Calculated properties

Within HSE06 + spin-orbit coupling, CaSb$_{2}$Te$_{4}$ [R$\bar{3}$m, #166] is found to have an intrinsic a-axis thermopower at 300 K of -349 μV/K, an intrinsic a-axis thermopower at 600 K of -191 μV/K, an intrinsic a-axis thermopower at 900 K of -132 μV/K, an undoped c-axis Seebeck coefficient at 300 K of 206 μV/K, an undoped c-axis Seebeck coefficient at 600 K of 97 μV/K and an undoped c-axis Seebeck coefficient at 900 K of 63 μV/K.
HgIn$_{4}$P$_{4}$S [R3m, #160] was studied in HSE06 + spin-orbit coupling, where its intrinsic a-axis thermopower at 600 K equals -644 μV/K, its intrinsic a-axis thermopower at 900 K equals -421 μV/K, its undoped c-axis Seebeck coefficient at 600 K equals -957 μV/K and its undoped c-axis Seebeck coefficient at 900 K equals -620 μV/K.